Simulation summary

trigonal Mg3Sb2 (10-11) with an orthorhombic ZrSi2 (021) overlayer by r²SCAN+rVV10 (remark: this method failed a lab check: work of separation) → work of separation 0.83 J/m²
SiC (111)B (F-43m) with a hexagonal MoTe2 (0001) overlayer by r²SCAN+rVV10 → work of separation 0.689 J/m², shortest distance across 2.64 Å, interface dipole -0.671 eV
SiBr4 (No. 15), 8 GPa by GW (G₀W₀@HSE06) → calculated band gap 6.38 eV
Nb4InGeC2 (No. 187) by DFT-r2SCAN → states at the Fermi level per eV per atom of its element (Nb 4d) 0.62, states at the Fermi level per eV per atom of its element (In 5s) 0.031, states at the Fermi level per eV per atom of its element (In 5p) 0.16, states at the Fermi level per eV per atom of its element (Ge 4s) 0.029, states at the Fermi level per eV per atom of its element (Ge 4p) 0.32, states at the Fermi level per eV per atom of its element (C 2p) 0.089
FeCo2Ge2 (No. 51) by DFT-r2SCAN → field gradient Vzz (Fe) -7.52 ×10²¹ V/m², field gradient's asymmetry (Fe) 0.99
Au3Zn (No. 139) by PET-OMAD-S (machine-learned potential) (remark: without LO-TO splitting) → highest zone-center phonon frequency 151 cm⁻¹
NiTiTeO6 (No. 163) by r²SCAN+U → quadrupole coupling size (O) 6.13 MHz, highest NQR line (O) 1.70 MHz
D03 Ni3Sn by DFT-r2SCAN → density of states within about 0.2 eV of the Fermi level 0.676 states/eV per atom, mean Fermi velocity 4.839 10⁵ m/s